Simulation summary

Mg2TaN3 [C2/m], O on N's site, site 8j at 0.25 0.17 0.27, in the growth that favours it most by r2SCAN with HSE06 band edges (remark: further charges may be stable) → E_f(q = +1, EF = E_VBM) -1.55 eV
alpha-NaSbS2, Yb incorporated on the Na sublattice, in the growth that favours it most by r2SCAN with HSE06 band edges (remark: further charges may be stable) → E_f(q = +2, EF = E_VBM) -0.61 eV, E_f(q = +1, EF = E_VBM) -0.20 eV, E_f(q = -1, EF = E_VBM) 2.21 eV
KSc2F7 [Cmmm], interstitial K, in the growth that favours it most by r2SCAN with HSE06 band edges (remark: further charges may be stable) → E_f(q = +1, EF = E_VBM) -6.46 eV
ordered GaSb0.75As0.25 [I-42m, no. 121], As-site vacancy, in the growth that favours it most by r2SCAN+rVV10 with HSE06 band edges → E_f(q = +1, EF = E_VBM) 2.18 eV, E_f(q = 0, EF = E_VBM) 2.71 eV, E_f(q = -1, EF = E_VBM) 2.75 eV, E_f(q = -2, EF = E_VBM) 3.75 eV, E_f(q = -3, EF = E_VBM) 4.42 eV
GeSiS3 [P21/c], Ga on Ge's site, in the growth that favours it most by r2SCAN+rVV10 with HSE06 band edges → E_f(q = +1, EF = E_VBM) 0.17 eV, E_f(q = 0, EF = E_VBM) 1.28 eV, E_f(q = -1, EF = E_VBM) 2.67 eV
NdCuS2 [P21/c], Cu on Nd's site, in the growth that favours it most by r2SCAN with HSE06 band edges → E_f(q = -1, EF = E_VBM) 2.13 eV, E_f(q = -2, EF = E_VBM) 3.23 eV
rubidium lanthanum tungsten oxide RbLaW2O8 [C2/m, no. 12], F incorporated on the O sublattice, site 4i at 0.08 0 0.91, in the growth that favours it most by r2SCAN with HSE06 band edges → E_f(q = +1, EF = E_VBM) -2.77 eV, E_f(q = 0, EF = E_VBM) 1.43 eV, E_f(q = -1, EF = E_VBM) 5.65 eV
Ag10Si4O13 [P-1], interstitial H, in equilibrium with the phases into which the crystal would decompose by r2SCAN with HSE06 band edges → E_f(q = +1, EF = E_VBM) -0.13 eV, E_f(q = 0, EF = E_VBM) 1.45 eV, E_f(q = -1, EF = E_VBM) 3.50 eV
zinc indium gallium oxide ZnInGaO4 [R3m, no. 160], Li incorporated on the Ga sublattice, in the growth that favours it most by r2SCAN with HSE06 band edges → E_f(q = +2, EF = E_VBM) 3.06 eV, E_f(q = 0, EF = E_VBM) 3.44 eV, E_f(q = -1, EF = E_VBM) 3.92 eV, E_f(q = -2, EF = E_VBM) 5.71 eV
NaErS2 [R-3m], Ho on Na's site, in the growth that favours it most by r2SCAN with HSE06 band edges (remark: further charges may be stable) → E_f(q = +2, EF = E_VBM) -5.21 eV, E_f(q = +1, EF = E_VBM) -2.16 eV, E_f(q = 0, EF = E_VBM) 1.04 eV
olivine-type Mg2GeS4, interstitial H atom, in the growth that favours it most by r2SCAN with HSE06 band edges → E_f(q = +1, EF = E_VBM) -0.25 eV, E_f(q = 0, EF = E_VBM) 2.28 eV, E_f(q = -1, EF = E_VBM) 4.33 eV, E_f(q = -2, EF = E_VBM) 8.10 eV, E_f(q = -3, EF = E_VBM) 11.36 eV
ordered Ga0.5Al1.5O3 [P-1, no. 2], Al on the Ga site, in the growth that favours it most by r2SCAN with HSE06 band edges → E_f(q = 0, EF = E_VBM) -0.02 eV
NaPbB5O9 [P21/c], Fe on Na's site, in the growth that favours it most by r2SCAN with HSE06 band edges → E_f(q = +2, EF = E_VBM) -3.35 eV, E_f(q = +1, EF = E_VBM) -1.77 eV, E_f(q = 0, EF = E_VBM) 2.19 eV, E_f(q = -1, EF = E_VBM) 7.42 eV, E_f(q = -2, EF = E_VBM) 12.46 eV, E_f(q = -3, EF = E_VBM) 18.04 eV
sodium samarium bromide Na3SmBr6 [R-3, no. 148], Zr incorporated on the Sm sublattice, in the growth that favours it most by r2SCAN+rVV10 with HSE06 band edges → E_f(q = +1, EF = E_VBM) -2.91 eV, E_f(q = 0, EF = E_VBM) 0.40 eV, E_f(q = -1, EF = E_VBM) 5.17 eV
calcium lanthanum silver telluride CaLaAgTe3 [P2_1/m, no. 11], Zr incorporated on the La sublattice, in the growth that favours it most by r2SCAN+rVV10 with HSE06 band edges → E_f(q = +1, EF = E_VBM) 0.52 eV, E_f(q = 0, EF = E_VBM) 1.55 eV, E_f(q = -1, EF = E_VBM) 3.00 eV
barium platinum zirconium oxide Ba2PtZrO6 [Fm-3m, no. 225], Zr-site vacancy, in the growth that favours it most by r2SCAN with HSE06 band edges (remark: further charges may be stable) → E_f(q = -3, EF = E_VBM) 6.98 eV, E_f(q = -4, EF = E_VBM) 8.18 eV
orthorhombic Ru2Ge3, Ge-site vacancy, site 8d at 0.17 0.07 0.59, in the growth that favours it most by r2SCAN with HSE06 band edges (remark: further charges may be stable) → E_f(q = -4, EF = E_VBM) 2.71 eV
ZrNBr [R-3m, no. 166], S incorporated on the N sublattice, in the growth that favours it most by r2SCAN+rVV10 with HSE06 band edges → E_f(q = +1, EF = E_VBM) -0.03 eV, E_f(q = 0, EF = E_VBM) 2.24 eV
CaAgBi intermetallic [P6_3mc, no. 186], Cr incorporated on the Ca sublattice, in the growth that favours it most by r2SCAN+rVV10 with HSE06 band edges (remark: further charges may be stable) → E_f(q = -1, EF = E_VBM) 1.00 eV, E_f(q = -2, EF = E_VBM) 1.70 eV
DyPS4 [I4_1/acd, no. 142], As incorporated on the S sublattice, site 32g at 0.09 0.11 0.0, in the growth that favours it most by r2SCAN with HSE06 band edges (remark: further charges may be stable) → E_f(q = +3, EF = E_VBM) -0.37 eV, E_f(q = +2, EF = E_VBM) 0.00 eV, E_f(q = +1, EF = E_VBM) 0.22 eV, E_f(q = 0, EF = E_VBM) 2.02 eV, E_f(q = -1, EF = E_VBM) 3.52 eV
strontium calcium oxide SrCa5O6 [C2/m, no. 12], La incorporated on the Sr sublattice, in the growth that favours it most by r2SCAN with HSE06 band edges → E_f(q = +1, EF = E_VBM) -3.98 eV, E_f(q = 0, EF = E_VBM) 1.18 eV
chalcostibite CuSbS2, Sb on the S site, site 4c at 0.12 0.25 0.32, in the growth that favours it most by r2SCAN+rVV10 with HSE06 band edges (remark: further charges may be stable) → E_f(q = -1, EF = E_VBM) 1.91 eV
magnesium zinc nitride MgZn2N2 [P-3m1, no. 164], Li incorporated on the Mg sublattice, in equilibrium with the phases into which the crystal would decompose by r2SCAN with HSE06 band edges → E_f(q = 0, EF = E_VBM) 1.19 eV, E_f(q = -1, EF = E_VBM) 1.21 eV
CdInPSe [R3m, no. 160], O incorporated on the P sublattice, in the growth that favours it most by r2SCAN+rVV10 with HSE06 band edges → E_f(q = +1, EF = E_VBM) 0.80 eV, E_f(q = 0, EF = E_VBM) 2.03 eV, E_f(q = -1, EF = E_VBM) 3.58 eV